{"formula": "mercury sulfide", "sg": "Pnma, No. 62", "xc": "r²SCAN+D3(BJ)", "cell volume (Z = 4) [Å³]": 197.8}
{"formula": "SnHfO4", "sg": "Cmmm, No. 65", "xc": "CHGNet 0.3.0 (machine-learned potential)", "unit-cell volume (Z = 2) [Å³]": 152.1, "volume per atom [Å³]": 12.68}
{"formula": "C54 RuAl2", "xc": "SevenNet-l3i5 (machine-learned potential)", "conventional cell volume (Z = 8) [Å³]": 337.5}
{"formula": "ZrSi3CGe3", "sg": "Amm2", "xc": "DFT-HSE06", "unit-cell volume [Å³]": 261.7, "number of formula units Z": 2}
{"formula": "Y2CuAgC", "sg": "P4/mmm", "xc": "DFT-r2SCAN", "cell volume (Z = 1) [Å³]": 94.34}
{"formula": "LuTiGa", "sg": "P4/nmm, No. 129", "xc": "DFT (LDA)", "unit cell volume [Å³]": 114.8, "number of formula units Z": 2}
{"formula": "CuMgZnGaS4", "sg": "I-4, No. 82", "xc": "DFT-PBEsol", "unit cell volume (16 atoms) [Å³]": 312.5}
{"formula": "Ta6O", "sg": "C2/m, No. 12", "xc": "DFT-r2SCAN", "volume of the conventional unit cell [Å³]": 227.8, "number of formula units Z": 2}
{"formula": "Ru3OsSi4", "sg": "Im-3m, No. 229", "xc": "DFT-PBEsol", "unit-cell volume [Å³]": 198.8, "number of atoms in the cell": 16, "volume per atom [Å³]": 12.43}
{"formula": "CSi11", "sg": "Pmm2", "xc": "PET-OMAD-S (machine-learned potential)", "unit cell volume (Z = 1) [Å³]": 216.8}
{"formula": "Mg3Y4Fe2", "sg": "P2/m, No. 10", "xc": "DFT-PBEsol", "unit cell volume (Z = 1) [Å³]": 210.5}
{"formula": "Sr3CaLi2", "sg": "P4/mmm, No. 123", "xc": "r²SCAN+D4", "unit-cell volume [Å³]": 253.8, "number of formula units Z": 1}
{"formula": "EuGe2-type CaSi2", "sg": "P-3m1", "xc": "rev-vdW-DF2", "volume of the conventional unit cell (Z = 1) [Å³]": 63.54}
{"formula": "strontium gallate", "sg": "Pmmn, No. 59", "xc": "DFT-r2SCAN", "volume of the unit cell [Å³]": 354.5, "number of formula units Z": 4}
{"formula": "FeB-type YCu", "xc": "PET-OMat-S (machine-learned potential)", "volume of the conventional unit cell (8 atoms) [Å³]": 172.1}
{"formula": "Hf3SbN", "sg": "Pm-3m, No. 221", "xc": "WC", "cell volume (5 atoms) [Å³]": 87.44}